We ran r2SCAN+rVV10 on HfNCl (P3m1) and found that its conventional cell volume (Z = 1) is 54.63 Å³.

When Ba2NCl (R-3m) is calculated with r2SCAN, the cell volume V (hexagonal axes) is 332.9 Å³ and the number of atoms in the cell is 12.

We ran PBE on CsV2PtAu (P21/c) and found that its unit cell volume is 540.2 Å³, its number of formula units Z is 4 and its volume per atom is 27.01 Å³.

When VPtSi (F-43m) is calculated with PBE, the cell volume V is 197.0 Å³ and the number of atoms in the cell is 12.

We ran HSE06 on LuGeS (P4/nmm) and found that its unit cell volume is 119.2 Å³ and its number of atoms in the cell is 6.

We ran LDA+U on SnCuPF (P4/mmm) and found that its cell volume is 65.38 Å³ and its number of formula units Z is 1.

When LaCoPb6 (P4/mmm) is calculated with PBEsol, the volume of the unit cell (8 atoms) is 229.3 Å³.

When LiLa3In4 (I4mm) is calculated with SevenNet-0 (machine-learned potential), the unit cell volume (Z = 2) is 465.9 Å³ and the volume per atom is 29.12 Å³.

We ran PET-OMat-S (machine-learned potential) on GaAl2N2As (P3m1) and found that its conventional cell volume is 84.88 Å³ and its number of formula units Z is 1.

We ran r2SCAN+rVV10 on ZnIn2Te3Se (P1) and found that its unit cell volume (Z = 1) is 222.5 Å³.

We ran r2SCAN on SrTiO2(TeO3) (P-1) and found that its unit cell volume is 231.7 Å³ and its number of formula units Z is 2.

We ran PET-OMAD-S (machine-learned potential) on TiZrB4 (P6/mmm) and found that its unit cell volume is 55.32 Å³, its number of formula units Z is 1 and its volume per atom is 9.220 Å³.

When Y2C (Fd-3m) is calculated with r2SCAN+SOC, the conventional cell volume (Z = 16) is 1107 Å³ and the volume per atom is 23.07 Å³.

We ran rev-vdW-DF2 on PbGe3Se4 (Pm) and found that its conventional cell volume is 199.2 Å³ and its number of formula units Z is 1.

We ran PBEsol on Fe6Zn2CSe (P4/mmm) and found that its unit cell volume is 132.0 Å³ and its number of formula units Z is 1.

We ran r2SCAN on Hf4NiRh (I422) and found that its unit cell volume is 221.9 Å³ and its number of atoms in the cell is 12.